| formula | space group | case | theory | out-of-plane strain normal to (0001) [%] |
|---|---|---|---|---|
| wurtzite ZnTe | P63mc | -1.2% biaxial strain in the (0001) plane | GGA-PBEsol | 0.674 |